Simulation summary

crystal, space group, theory, remark, result
AlAuPd4, P-1, DFT-r2SCAN, -, unit cell volume 90.59 Å³; number of atoms in the cell 6
As2BiGa5InSb3, Pm, PET-MAD-S 1.6 (machine-learned potential), -, cell volume V (Z = 1) 338.3 Å³
ScHf2Pt9, P4/mmm, DFT-r2SCAN, -, volume of the conventional unit cell 191.5 Å³; number of formula units Z 1
AsGa6P5, P-4m2, DFT-r2SCAN, -, unit cell volume (12 atoms) 247.7 Å³
In4AlP2Sb3, C2, DFT-PBEsol, -, volume of the conventional unit cell 465.7 Å³; number of atoms in the cell 20
face-centered cubic rhodium, -, vdW-DF-C09, -, volume of the conventional unit cell (4 atoms) 54.51 Å³
ordered Cd0.5Zn0.5Se0.5Te0.5, P3m1, DFT-PBEsol, -, cell volume (4 atoms) 112.3 Å³
W2Mo2S7Se, Pm, GFN1-xTB (tight binding), doubtful: it relaxed to a cell whose proportions differ from the given one's by over 8%, unit cell volume 210.4 Å³; number of formula units Z 1
BiPbPd6, Amm2, MACE-MPA-0 (machine-learned potential), -, unit cell volume 851.0 Å³; number of formula units Z 6; volume per atom 17.73 Å³
beta-zirconium molybdate, -, DFT-r2SCAN, -, cell volume 575.0 Å³; number of atoms in the cell 44
HoFeRu, Imma, DFT-r2SCAN, -, volume of the unit cell 203.2 Å³; number of atoms in the cell 12
Al15Pt6Sc2, Cmcm, DFT-r2SCAN, -, volume of the unit cell (92 atoms) 1528 Å³
AsB2Ga4N4P, Cm, DFT-HSE06, -, unit cell volume 284.0 Å³; number of atoms in the cell 24; volume per atom 11.83 Å³
CuPPt5, P4/mmm, PET-OMat-S (machine-learned potential), -, cell volume V 105.9 Å³; number of formula units Z 1
V6WMn, P4/mmm, DFT-r2SCAN, -, unit-cell volume 105.1 Å³; number of atoms in the cell 8; volume per atom 13.13 Å³
Sc2S2Se, I-4m2, DFT (LDA), -, unit cell volume (Z = 2) 228.1 Å³; volume per atom 22.81 Å³
Ba2ZnSi3, Fmmm, DFT-r2SCAN, -, volume of the unit cell (Z = 8) 1240 Å³
InN2Sc, R-3m, PET-OMat-S (machine-learned potential), -, unit cell volume (hexagonal axes) 147.4 Å³; number of formula units Z 3
AgAlPtRu, F-43m, AM05, -, unit cell volume 233.9 Å³; number of formula units Z 4; volume per atom 14.62 Å³
AgAlSrZn2, Imm2, DFT (LDA), -, volume of the conventional unit cell (Z = 2) 197.9 Å³
ZnCr2O4, Fd-3m, r2SCAN+U, -, unit cell volume (Z = 8) 577.9 Å³; volume per atom 10.32 Å³
Al2C5Na2Si3, R3m, DFT-HSE06, -, "volume of the conventional unit cell (hexagonal axes, 36 atoms) 424.4 Å³"
Dy2Te4O11, C2/c, DFT-HSE06, -, cell volume 996.9 Å³; number of atoms in the cell 68
Pb6Se3TeS2, P2, DFT-r2SCAN, -, unit cell volume 356.3 Å³; number of atoms in the cell 12; volume per atom 29.69 Å³